DFT results

Cu3AsS4 (Pmn21), I substituting for S (site 2 of 3), 1 in 16 / DFT (PBEsol) / substitution energy E_sub 0.83 eV
CsF5 (P63/mmc) / r2SCAN meta-GGA / average volume per atom 19.6 Å³/atom
LiLuO2 (R-3m) / r2SCAN meta-GGA / optical dielectric constant calculated with r2SCAN 3.69
K4Y3PuSe8 (R-3m) / r2SCAN+rVV10 / distance to the convex hull 1 meV atom⁻¹ / cohesive energy of the solid 4.63 eV atom⁻¹ / D_calc 4.66 g cm⁻³ / ΔH_f (incl. SOC) -1.997 eV atom⁻¹
Mg7NiO8 (P4/mmm) / r2SCAN+U / total magnetic moment per atom 0.00 μB/atom
Fe6CoNi (R-3m) / r2SCAN meta-GGA / on-site magnetic moment m_Co 1.94 μ_B / on-site magnetic moment m_Ni 1.07 μ_B
Sr2Fe2As3P (Pm) / r2SCAN meta-GGA / formation energy per atom -0.78 eV atom⁻¹
Sr2ZnSbO6 (P21/c) / r2SCAN meta-GGA / computed energy band gap 0.00 eV